Simulation summary

Compound, Space group, Functional, Computed least direct gap by G0W0 with spin-orbit coupling [eV], Computed excess of the least direct gap over the band gap by G0W0 with spin-orbit coupling [eV]
strontium hafnate, Pnma, G0W0@r2SCAN (with r2SCAN's spin-orbit coupling added), 6.47, 0.00
Pt5Hf4SnS20, C2/m, G0W0@r2SCAN (with r2SCAN's spin-orbit coupling added), 2.00, 0.11
Ge1 Na2 O4 Zn1, Pc, G0W0@r2SCAN (with r2SCAN's spin-orbit coupling added), 5.74, 0.07